compound; symmetry; functional; remark; result
tetragonal MoFe2AuN; P4/mmm, No. 123; LAK; doubtful; "unit-cell volume 66.83 Å³; number of atoms in the cell 5"
tetragonal BaCu2AlS4; I-42m, No. 121; PET-OMAD-S (machine-learned potential); -; volume of the conventional unit cell (16 atoms) 325.6 Å³
SrFe4As12; Im-3; DFT-r2SCAN; -; "unit-cell volume (Z = 2) 580.7 Å³; volume per atom 17.08 Å³"
orthorhombic Mo2W2PdPt7; Pmm2, No. 25; DFT-PBEsol; -; "volume of the conventional unit cell (12 atoms) 178.5 Å³; volume per atom 14.87 Å³"
tetragonal lanthanum lutetium oxide; I4/mcm, No. 140; vdW-DF; -; "unit-cell volume 309.9 Å³; number of atoms in the cell 20; volume per atom 15.50 Å³"
ZrMn2Ti3Nb3Au3; Cmm2; DFT-r2SCAN; -; "cell volume 413.8 Å³; number of formula units Z 2"
trigonal Ga3AsP2; P3m1, No. 156; SevenNet-0 (machine-learned potential); -; volume of the unit cell (Z = 1) 130.2 Å³
monoclinic HfSnO4; P21/m, No. 11; DFT (LDA); -; unit cell volume (Z = 2) 133.0 Å³
orthorhombic ordered InP0.5As0.5; Pmn21, No. 31; GFN1-xTB (tight binding); -; "volume of the conventional unit cell 218.1 Å³; number of atoms in the cell 8"
orthorhombic CsPH2; Imm2, No. 44; DFT-PBEsol; -; unit-cell volume (8 atoms) 202.7 Å³
tetragonal MnFe2PdCo2; P4mm, No. 99; DFT-PBEsol; doubtful: it relaxed to a cell whose proportions differ from the given one's by over 8%; "cell volume V 71.89 Å³; number of atoms in the cell 6"
monoclinic Al3GaN2PAs; Cm, No. 8; DFT-HSE06; -; conventional cell volume (Z = 2) 246.0 Å³
tetragonal AgHg5Cu; I4mm, No. 107; DFT-r2SCAN; -; "unit-cell volume 291.2 Å³; number of atoms in the cell 14"
vacancy-ordered double perovskite caesium hexachloroplumbate(IV); Fm-3m, No. 225; MACE-MPA-0+D3(BJ) (machine-learned potential); -; "cell volume V 1175 Å³; number of formula units Z 4; volume per atom 32.64 Å³"
Tl2BaSn2Te4; C2/m; DFT-PBEsol; -; volume of the unit cell (Z = 2) 621.2 Å³
rhombohedral Sc2GeTe4; R3m, No. 160; rev-vdW-DF2; -; "unit cell volume (hexagonal axes) 606.4 Å³; number of formula units Z 3"